At the HSE06, on the structure from r²SCAN level, vanadium dioxide fluoride (VO2F) (No. 176) shows an ε∞ (HSE06) of 3.01.
According to HSE06, on the structure from r²SCAN+rVV10, RbErMgCl6 (No. 149) has an ε∞ (HSE06) of 2.47.